According to DFT-r2SCAN, Ba3CdTe2O9 in P-3m1 has a principal component of the electric field gradient at the cadmium site of 0.56 ×10²¹ V/m², a quadrupole asymmetry parameter for cadmium of 0.00, a principal component of the electric field gradient at the tellurium site of -10.9 ×10²¹ V/m² and a quadrupole asymmetry parameter for tellurium of 0.00. According to r2SCAN+rVV10, CeAg2Br8 in C2/m has a principal component of the electric field gradient at the silver site of 9.89 ×10²¹ V/m², a quadrupole asymmetry parameter for silver of 0.33, a principal component of the electric field gradient at the cerium site of -6.92 ×10²¹ V/m² and a quadrupole asymmetry parameter for cerium of 0.58. According to DFT-r2SCAN, NaGaUO5 in C2/c, monoclinic has a principal component of the electric field gradient at the sodium site of 1.57 ×10²¹ V/m², a quadrupole asymmetry parameter for sodium of 0.10, an absolute value of eQV_zz/h at the sodium nucleus of 3.95 MHz, a maximum sodium nuclear quadrupole resonance (NQR) frequency of 1.98 MHz, a principal component of the electric field gradient at the gallium site of 2.48 ×10²¹ V/m² and a quadrupole asymmetry parameter for gallium of 0.84. According to r2SCAN+U+rVV10, CsTiBr4 in C2/c, monoclinic has a principal component of the electric field gradient at the cesium site of -4.20 ×10²¹ V/m², a quadrupole asymmetry parameter for cesium of 0.97, an absolute value of eQV_zz/h at the cesium nucleus of 0.348 MHz, a maximum cesium nuclear quadrupole resonance (NQR) frequency of 0.067 MHz, a principal component of the electric field gradient at the titanium site of 3.15 ×10²¹ V/m² and a quadrupole asymmetry parameter for titanium of 0.24.